Computed values

When BiRuO₄ (C2) is calculated with r²SCAN+rVV10, the maximum local magnetic moment is 1.33 μB, the magnetisation μ_0M is 0.00 T and the energy of the lowest non-ferromagnetic order relative to the ferromagnetic state is -107 meV per magnetic atom.
When Mo3Mn3C (Fd-3m) is calculated with DFT (r2SCAN), the maximum local magnetic moment is 3.10 μB, the magnetisation μ_0M is 0.37 T and the absolute spin polarisation at the Fermi level is 14 %.
We ran DFT (r2SCAN) on Cs₂Cm₂O₅ (Imma) and found that its maximum local magnetic moment is 5.82 μB, its magnetisation μ_0M is 0.78 T, its absolute spin polarisation at the Fermi level is 100 % and its energy of the lowest non-ferromagnetic order relative to the ferromagnetic state is 49 meV per magnetic atom.
When Mg₄V₄Cr₅Cu₄Zn₃Sn₄ (C2/m) is calculated with DFT (r2SCAN), the maximum local magnetic moment is 3.39 μB, the magnetisation μ_0M is 0.00 T and the absolute spin polarisation at the Fermi level is 0.00 %.
When BaMnSbSe₄ (Pccm) is calculated with DFT (r2SCAN), the maximum local magnetic moment is 4.26 μB, the magnetisation μ_0M is 0.00 T and the energy of the lowest non-ferromagnetic order relative to the ferromagnetic state is -13 meV per magnetic atom.
We ran DFT (r2SCAN) on Nb₂VSnH (Ama2) and found that its maximum local magnetic moment is 0.70 μB, its magnetisation μ_0M is 0.00 T, its absolute spin polarisation at the Fermi level is 0.00 % and its energy of the lowest non-ferromagnetic order relative to the ferromagnetic state is -14 meV per magnetic atom.
We ran DFT (r2SCAN) on hexagonal NiS and found that its maximum local magnetic moment is 1.21 μB, its magnetisation μ_0M is 0.00 T and its energy of the lowest non-ferromagnetic order relative to the ferromagnetic state is -271 meV per magnetic atom. In the lab, it shows an ordered moment of 1.7 μB (hexagonal, for Ni, neutron diffraction).
When UBC (Cmcm) is calculated with DFT (r2SCAN), the maximum local magnetic moment is 0.96 μB, the magnetisation μ_0M is 0.00 T, the absolute spin polarisation at the Fermi level is 0.00 % and the energy of the lowest non-ferromagnetic order relative to the ferromagnetic state is -23 meV per magnetic atom.
We ran r²SCAN+U on Li2Ni2(SO4)3 (Pbcn) and found that its maximum local magnetic moment is 1.75 μB, its magnetisation μ_0M is 0.00 T and its energy of the lowest non-ferromagnetic order relative to the ferromagnetic state is -4 meV per magnetic atom.
When K₂LiFeO₃ (Cmme) is calculated with DFT (r2SCAN), the maximum local magnetic moment is 3.50 μB, the magnetisation μ_0M is 0.00 T and the energy of the lowest non-ferromagnetic order relative to the ferromagnetic state is -257 meV per magnetic atom.
We ran DFT (r2SCAN) on ScMnCo₄Al₂ (P4/mmm) and found that its maximum local magnetic moment is 3.20 μB, its magnetisation μ_0M is 0.00 T, its absolute spin polarisation at the Fermi level is 0.00 % and its energy of the lowest non-ferromagnetic order relative to the ferromagnetic state is -15.5 meV per magnetic atom.
We ran r²SCAN+rVV10 on Co₂RuSb₄ (P2₁/c) and found that its maximum local magnetic moment is 0.99 μB, its magnetisation μ_0M is 0.00 T and its absolute spin polarisation at the Fermi level is 0.00 %.